Calculated properties

Q: What does r2SCAN+SOC give for Sc3Mn2Pd (P4/mmm, No. 123) (remark: another spin order may be lower)?
A: The magnetic moment is 6.52 μB/formula unit.

Task: estimate the r2SCAN result for LaY2Ni2CuSi5S (Pmmn, No. 59).
Answer: magnetic moment 0.00 μB/formula unit